PBEsol predicts that trigonal ordered Rb0.5K0.5PbAs (#156) has an elastic Debye temperature of 156.2 K.
PBEsol gives orthorhombic Al4 Ni1 Rh1 Ti2 (#44) an elastic Debye temperature of 417.2 K.